When Fe2Co3Si (space group P-3m1) is calculated with optB88-vdW, the electronic DOS in a window of about ±0.2 eV centered on the Fermi energy is 0.997 states/eV per atom, the degree of spin polarisation around E_F is -62.55 % and the largest local spin magnetic moment μ_spin is 2.704 μB.
We ran HISS on the (110) surface of SrY4In5 (space group P4/mmm) (8.0 Å film) and found that its electronic DOS in a window of about ±0.2 eV centered on the Fermi energy is 0.630 states/eV per atom.
We ran GGA-PBEsol on FeTi2Si2 (space group Immm) (+4.5% shear strain between [001] and [010]) and found that its electronic DOS in a window of about ±0.2 eV centered on the Fermi energy is 0.724 states/eV per atom, its E(ε) − E(0) is 11.58 meV/atom and its shearing stress (τ) is 6.076 GPa.
When cubic CaZnSn (space group F-43m) is calculated with HSE12, the electronic DOS in a window of about ±0.2 eV centered on the Fermi energy is 0.072 states/eV per atom, the VRH shear modulus G is 33.85 GPa, the Young's modulus (Voigt–Reuss–Hill average) is 82.25 GPa, the single-crystal elastic constant C11 is 97.51 GPa, the single-crystal elastic constant C12 is 23.40 GPa and the single-crystal elastic constant C44 is 31.86 GPa.
We ran GGA-PBEsol on the (100) facet of tetragonal WPt2Ni (space group I4/mmm) (7.6 Å thick film) and found that its electronic DOS in a window of about ±0.2 eV centered on the Fermi energy is 0.722 states/eV per atom.
When WP2 (space group C2/m) is calculated with TM, the electronic DOS in a window of about ±0.2 eV centered on the Fermi energy is 0.294 states/eV per atom.
We ran AM05 on hexagonal Co6BGa2 (space group P-62m) (NSP calculation) and found that its electronic DOS in a window of about ±0.2 eV centered on the Fermi energy is 1.832 states/eV per atom.
We ran HSE06 on the (100) facet of tetragonal MoAl (space group P4/nmm) (4.8 Å thick film) and found that its electronic DOS in a window of about ±0.2 eV centered on the Fermi energy is 0.594 states/eV per atom.
We ran r²SCAN on the (11-20) facet of hexagonal IrCo2Ni (space group P-6m2) (7.8 Å thick film) and found that its electronic DOS in a window of about ±0.2 eV centered on the Fermi energy is 0.906 states/eV per atom, its degree of spin polarisation around E_F is -62.81 % and its largest local spin magnetic moment μ_spin is 2.192 μB.
We ran rVV10 on orthorhombic NbO2 (space group Fmm2) and found that its electronic DOS in a window of about ±0.2 eV centered on the Fermi energy is 0.552 states/eV per atom and its mean magnitude of the group velocity on the Fermi surface is 2.512 10⁵ m/s.
When SrRuP (space group P4/nmm) (-2.4% biaxial strain in the (001) plane) is calculated with SCAN, the electronic DOS in a window of about ±0.2 eV centered on the Fermi energy is 0.490 states/eV per atom.
We ran MS-B86bl on rhombohedral In3AlAs4 (space group R-3m) (remark: doubtful) and found that its electronic DOS in a window of about ±0.2 eV centered on the Fermi energy is 0.497 states/eV per atom.
We ran GGA-PBEsol on tetragonal BaPdAlSi2 (space group I4mm) and found that its electronic DOS in a window of about ±0.2 eV centered on the Fermi energy is 0.323 states/eV per atom, its VRH shear modulus G is 45.04 GPa, its Young's modulus (Voigt–Reuss–Hill average) is 114.2 GPa, its single-crystal elastic constant C11 is 143.9 GPa, its single-crystal elastic constant C12 is 37.52 GPa and its single-crystal elastic constant C13 is 59.88 GPa.
When trigonal Nb3CrAl2C2 (space group P3m1) is calculated with vdW-DF-cx, the electronic DOS in a window of about ±0.2 eV centered on the Fermi energy is 0.443 states/eV per atom.
When CaRuSi2 (space group P4/mmm) is calculated with HSE12+SOC, the electronic DOS in a window of about ±0.2 eV centered on the Fermi energy is 0.199 states/eV per atom and the mean magnitude of the group velocity on the Fermi surface is 3.144 10⁵ m/s.
We ran mBEEF on NbVMn2 (space group Fm-3m) (on the lattice of NbVMo2) (remark: doubtful: the run may have ended in a false, metastable or unconverged electronic or spin state) and found that its electronic DOS in a window of about ±0.2 eV centered on the Fermi energy is 2.061 states/eV per atom, its mean magnitude of the group velocity on the Fermi surface is 2.074 10⁵ m/s, its degree of spin polarisation around E_F is -25.38 % and its largest local spin magnetic moment μ_spin is 3.347 μB.
We ran vdW-DF-cx on tetragonal V4Mo5 (space group I4/mmm) and found that its electronic DOS in a window of about ±0.2 eV centered on the Fermi energy is 0.653 states/eV per atom.
When rhombohedral Ta2Cr3Fe (space group R-3m) is calculated with LDA, the electronic DOS in a window of about ±0.2 eV centered on the Fermi energy is 1.559 states/eV per atom and the largest local spin magnetic moment μ_spin is 0.000 μB.
We ran rev-vdW-DF2 on rhombohedral W2CSe2 (space group R-3m) and found that its electronic DOS in a window of about ±0.2 eV centered on the Fermi energy is 0.421 states/eV per atom.
When tetragonal HfRu2Cu (space group P4/mmm) is calculated with LAK, the electronic DOS in a window of about ±0.2 eV centered on the Fermi energy is 1.026 states/eV per atom and the mean magnitude of the group velocity on the Fermi surface is 3.707 10⁵ m/s.
We ran WC on monoclinic GaIn3N2Sb2 (space group Pm) (+2.4% strain along [001], no Poisson relaxation) (remark: doubtful: the average over energy may be far from the value at the Fermi level itself, and can even change the other way) and found that its electronic DOS in a window of about ±0.2 eV centered on the Fermi energy is 0.332 states/eV per atom.
We ran AM05 on Sr4ZnIn (space group P4/mmm) and found that its electronic DOS in a window of about ±0.2 eV centered on the Fermi energy is 0.692 states/eV per atom.
When the (110) facet of tetragonal TaNbCrFe (space group P4mm) (4.3 Å thick film) is calculated with r²SCAN, the electronic DOS in a window of about ±0.2 eV centered on the Fermi energy is 0.955 states/eV per atom, the degree of spin polarisation around E_F is -26.97 % and the largest local spin magnetic moment μ_spin is 2.355 μB.
We ran SOGGA on the (101) facet of tetragonal Sr3Au2Sn (space group P4/mmm) (14.4 Å thick film) (remark: doubtful) and found that its electronic DOS in a window of about ±0.2 eV centered on the Fermi energy is 0.616 states/eV per atom.